When Sr3GeH2 (space group Cmcm) is calculated with r²SCAN+rVV10, the convex hull distance ΔE$_{hull}$ is 53 meV atom⁻¹, the atomization energy per atom is 3.05 eV atom⁻¹ and the theoretical density is 3.73 g/cm³. We ran r²SCAN+rVV10 on CsBeAuS2 (space group Cmme) and found that its convex hull distance ΔE$_{hull}$ is 10 meV atom⁻¹, its atomization energy per atom is 3.94 eV atom⁻¹, its theoretical density is 5.66 g/cm³ and its formation energy E$_f$ calculated with spin–orbit coupling (SOC) is -1.013 eV atom⁻¹.